| compound | space group | case | functional | result |
|---|---|---|---|---|
| CrI2F2 | Cmmm, No. 65 | - | r2SCAN+U+rVV10 | E_f -1.7 eV per atom |
| wolframite-type MgMoO4 | P2/c | Si substituting for Mg, 25% Si | r²SCAN | net μ_spin per cell 2 μB; largest local spin magnetic moment μ_spin 0.508 μB |
| Ca6Ge2NF | Fm-3m, No. 225 | valence-band holes | HSE06 + SOC | maximum power factor divided by relaxation time at 300 K 6.8 ×10¹⁰ W/(m K² s); maximum power factor divided by relaxation time at 600 K 24 ×10¹⁰ W/(m K² s); maximum power factor divided by relaxation time at 900 K 48 ×10¹⁰ W/(m K² s) |
| AuInGa2 | P21/m | - | r²SCAN | R at λ = 450 nm 79 %; R at λ = 550 nm 78 %; R at λ = 633 nm 76 %; R at λ = 650 nm 76 % |